* monoclinic Zr4Ir4Si3Ge in #6: PET-OMat-S (machine-learned potential) conventional cell volume 197.3 Å³, number of formula units Z 1, volume per atom 16.44 Å³
* HfPtAu2 in P4/mmm: HSE12s conventional cell volume (4 atoms) 71.18 Å³
* MoW2RuCN in Imm2: PET-OMat-S (machine-learned potential) conventional cell volume 146.6 Å³, number of formula units Z 2, volume per atom 12.22 Å³
* ZrWSi in Ima2: GGA-PBEsol conventional cell volume 195.5 Å³, number of atoms in the cell 12
* trigonal BeZnTe2 in #156: MACE-MPA-0 (machine-learned potential) conventional cell volume (Z = 1) 105.3 Å³
* C2H2Cl4 in P21/c: r2SCAN+D3(BJ) conventional cell volume (16 atoms) 277.4 Å³
* tetragonal Rb4GaBr5 in #79: r²SCAN conventional cell volume (Z = 2) 793.6 Å³
* tetragonal K3NaCl8F4 in #139: r²SCAN conventional cell volume 739.7 Å³, number of atoms in the cell 32, volume per atom 23.12 Å³